First-principles data

Formula, Space group, Method, Result
monoclinic Hf4Co2Ni2SiGe7, Cm, SevenNet-l3i5 (machine-learned potential), conventional cell volume 501.5 Å³; number of formula units Z 2
Fe2VSe4, C2/m, r2SCAN, unit-cell volume (14 atoms) 287.3 Å³; volume per atom 20.52 Å³
rhombohedral In2S3, R-3c, rev-vdW-DF2, "unit cell volume (hexagonal axes, 30 atoms) 685.1 Å³"
RhPtGe, Pnma, r2SCAN, cell volume 190.4 Å³; number of atoms in the cell 12